formula, symmetry, method, remark, total magnetic moment [μB per formula unit]
hexagonal Th2Co3Au, P-6m2, r²SCAN, another spin order may be lower, 3.59
cubic TaNiIrAl, F-43m, r²SCAN, -, 0.91
tetragonal Co4Ag3, I4/mmm, r²SCAN, another spin order may be lower, 7.20
orthorhombic NiSeO3, Pnma, HSE, not the ground state, 2.0
orthorhombic TlVO3, Pbcm, r2SCAN+rVV10, -, 0.00
monoclinic Cs2NpF7, C2/c, r2SCAN+U, -, 2.0
CaAg2O4, I41/a, r2SCAN+rVV10, -, 0.00
monoclinic RbSbS2, C2/c, r2SCAN+rVV10, -, 0.00
tetragonal KYCu2O4, P4/mmm, r2SCAN+U, -, 0.00
monoclinic NaTiVO5, C2/c, r²SCAN, -, 0.00
tetragonal Cs2PdSi5Se4S8, I4/mcm, r²SCAN, -, 0.00
monoclinic CoCuAl, P21/m, HSE, another spin order may be lower, 1.78
hexagonal TiS2, P63/mmc, optB86b-vdW, -, 0.00
orthorhombic SmNi4Si, Cmmm, r²SCAN, 4f moments left out, 0.00
trigonal MgTe, P3m1, r2SCAN+rVV10, -, 0.00
triclinic Ba3Pd4P4, P1, r²SCAN, -, 0.00